Crystal; Space group; Case; Method; Remark; Result
Na2LiGdI6; C2; -; r2SCAN+rVV10; -; "size of the Gd NMR quadrupolar coupling C_Q 41.4 MHz; position of the highest-frequency peak in the gadolinium NQR spectrum 20.8 MHz"
ZrTiNb; #12; -; r2SCAN; -; "real relative permittivity (n² − k²) at 633 nm -4.8; dielectric loss factor ε″ at 633 nm wavelength 24"
Ac3Cu2GaO9; P-3m1; -; r2SCAN; -; effective mass of electrons 0.55 m0
NaLa2NS2; #164; -; DD-r2SCANH with spin-orbit coupling; -; difference between the lowest direct and fundamental band gaps (E_dir − E_g) in DD-r2SCANH 0.09 eV
FeIr2Mg3; #123; -; PBEsol; not the ground state; wavenumber of the lowest-lying optical phonon at the Brillouin zone centre (negative if imaginary) 85.46 cm-1
ZnTeO4; P2/c; at 4 GPa; HSE06; -; calculated band-gap energy 3.00 eV
Al2BiSb; I-42d; Se on Bi's site; a hydrogen-like model (on r2SCAN's band mass); a hydrogen-like estimate; "donor ionisation energy E_C − E_D calculated with HSE06 0.01 eV; HSE06 trap depth of the deepest defect level, relative to the nearest band edge 0.01 eV"
FeSi-type ruthenium monosilicide; #198; -; r2SCAN; -; mass-specific isochoric heat capacity at 298 K 0.331 J g⁻¹ K⁻¹
Hf2Fe2Ir2GaAl; P-4m2; -; r2SCAN; -; "per-atom electron population of the occupied Hf(5d) states 3.1; VBM-referenced center of mass of the occupied Hf 5d partial DOS -3.37 eV; per-atom electron population of the occupied Fe(3d) states 7.0; VBM-referenced center of mass of the occupied Fe 3d partial DOS -1.54 eV; per-atom electron population of the occupied Ir(5d) states 8.0; VBM-referenced center of mass of the occupied Ir 5d partial DOS -3.71 eV"
Hf2ZrN4; #62; temperature: 300; Boltzmann equation in r2SCAN; -; "average lattice thermal conductivity at 300 K from the Boltzmann transport equation with r2SCAN 6.20 W m-1 K-1; smallest principal value of the lattice thermal conductivity tensor at 300 K from the Boltzmann transport equation with r²SCAN 3.34 W m-1 K-1; max-to-min anisotropy ratio of the phonon thermal conductivity at 300 K from r²SCAN BTE calculations 3.37; r2SCAN average phonon linewidth-to-frequency ratio at 300 K 1.8 %; off-diagonal share of κ_lat at 300 K with the r2SCAN meta-GGA 7.30 %"
Pu2O(AsO4)2; C2221; -; r2SCAN+U; -; saturation magnetisation μ_0M_s 0.44 T
ordered Sn0.5Si0.5F3; #225; conduction electrons; r2SCAN + spin-orbit coupling; -; "highest power factor normalised by the relaxation time at 300 K 15 ×10¹⁰ W/(m K² s); highest power factor normalised by the relaxation time at 600 K 36 ×10¹⁰ W/(m K² s); highest power factor normalised by the relaxation time at 900 K 51 ×10¹⁰ W/(m K² s)"
LaPt2InSi; P4/nmm; -; r2SCAN; -; "ħω_p (intraband, unscreened) 4.89 eV; smallest principal Drude plasma energy ħω_p 4.17 eV; position of the lowest plasmon resonance 13.84 eV; fraction of incident sunlight absorbed by an opaque specimen 41 %; luminous transmittance of a 10 nm thick film 37 %; width of the hyperbolic frequency range 0.00 eV"
AgCuZnSnTe4; I-4; holes; HSE06 + spin-orbit coupling; -; "highest power factor normalised by the relaxation time at 300 K 4.8 ×10¹⁰ W/(m K² s); highest power factor normalised by the relaxation time at 600 K 15 ×10¹⁰ W/(m K² s); highest power factor normalised by the relaxation time at 900 K 32 ×10¹⁰ W/(m K² s)"
vanadyl difluoride (VOF2); #5; -; r2SCAN+U; -; "effective DOS N_v (T = 300 K) 1.1e+21 cm^-3; splitting between the top valence band and the next same-spin band 0.00 eV; magnitude of the VBM offset between spin channels 0.13 eV"
CaThTa2O8; #5; -; PBEsol; -; "modulus of rigidity (G) 66 GPa; elastic modulus (E) 172 GPa"
Ti5S4; #87; -; vdW-DF3-opt1; -; near-Fermi-level density of states (DOS, window half-width ≈ 0.2 eV) 0.772 states/eV per atom
Co3W(PO4)6; P1; -; r2SCAN+U; -; "saturation magnetisation μ_0M_s 0.18 T; Fermi-level spin polarization -100 %"
CaRh2In5; #71; -; r2SCAN; -; "mean Ca Bader volume 16.4 Å³; mean Rh Bader volume 24.0 Å³; mean In Bader volume 23.1 Å³"
ML GaTe on an In(001) electrode; -; -; r2SCAN+rVV10; -; "W_ad (unrelaxed) 0.308 J/m²; interlayer spacing at the contact 3.459 Å; WF of the contact 4.037 eV; vacuum level shift on adding the 2D layer -0.047 eV"
Ba3YSb3; #15; -; r2SCAN+rVV10; -; "rate of change of the band gap with pressure -27.3 meV/GPa; calculated V(dE_g/dV) 0.95 eV; calculated dE_g^dir/d ln V 1.49 eV; bulk modulus 35.0 GPa"
KCuSe; #63; -; r2SCAN+rVV10; -; "V_zz at the K nucleus 1.29 ×10²¹ V/m²; EFG asymmetry parameter η at the K site 0.06; size of the K NMR quadrupolar coupling C_Q 1.88 MHz; position of the highest-frequency peak in the potassium NQR spectrum 0.940 MHz; V_zz at the Cu nucleus -8.14 ×10²¹ V/m²; EFG asymmetry parameter η at the Cu site 0.09"
BaPTe3; #14; -; r2SCAN+rVV10; -; "mean Ba Bader volume 29.1 Å³; mean P Bader volume 19.0 Å³; mean Te Bader volume 42.3 Å³"
NbPdSn; #194; -; r2SCAN; -; resistivity × MFP, worst axis 19.0 ×10⁻¹⁶ Ω m²